DFT results

compound & symmetry & case & functional & remark & result \\
\hline
W & Im-3m & -0.75% uniaxial strain along [111] & r2SCAN & - & N(E) within ~0.2 eV of E_F 0.390 states/eV per atom; mean magnitude of the group velocity on the Fermi surface 8.459 10⁵ m/s; strain energy 1.352 meV atom⁻¹; σ_uniaxial (tensile > 0) -3.501 GPa \\
Co4Pt3Mn2 & C2/m, No. 12 & -3.6% isotropic strain within the (001) plane & PBEsol & - & N(E) within ~0.2 eV of E_F 1.551 states/eV per atom; degree of spin polarisation around E_F 8.44 %; highest spin moment of any atom 2.475 Bohr magnetons; strain energy 25.56 meV atom⁻¹; average of the two in-plane principal stresses (tension taken as positive) -9.423 GPa \\
A15 Nb3Ir & - & -1.2% isotropic strain within the (111) plane & r2SCAN & - & N(E) within ~0.2 eV of E_F 0.603 states/eV per atom; strain energy 5.763 meV atom⁻¹; average of the two in-plane principal stresses (tension taken as positive) -4.279 GPa \\
RhCu & P4/nmm, No. 129 & - & LDA & - & N(E) within ~0.2 eV of E_F 0.986 states/eV per atom; mean magnitude of the group velocity on the Fermi surface 2.934 10⁵ m/s \\
CuAl3 & Pm-3n, No. 223 & - & r2SCAN & - & N(E) within ~0.2 eV of E_F 0.382 states/eV per atom \\
LaPtGaSi & Cmcm, No. 63 & - & LDA & - & N(E) within ~0.2 eV of E_F 0.442 states/eV per atom \\
Pb2ZnTe3 & Immm & - & LDA & - & N(E) within ~0.2 eV of E_F 0.107 states/eV per atom \\
ZnNiP & F-43m & - & LAK & - & N(E) within ~0.2 eV of E_F 0.573 states/eV per atom; mean magnitude of the group velocity on the Fermi surface 5.245 10⁵ m/s \\
Sn2HgSeTe2 & I4/mmm, No. 139 & in the Pb2HgSeTe2 lattice & GAM & - & N(E) within ~0.2 eV of E_F 0.088 states/eV per atom \\
PdSn4 & Ccce, No. 68 & uniaxial [100] strain of +3%, laterally clamped & MS1 & doubtful & N(E) within ~0.2 eV of E_F 0.397 states/eV per atom \\
BaSr & Fd-3m & - & r²SCAN+SOC & - & N(E) within ~0.2 eV of E_F 1.527 states/eV per atom; mean magnitude of the group velocity on the Fermi surface 2.360 10⁵ m/s \\
MgAu2Ga & P4/mmm, No. 123 & - & HSE06 & - & N(E) within ~0.2 eV of E_F 0.250 states/eV per atom \\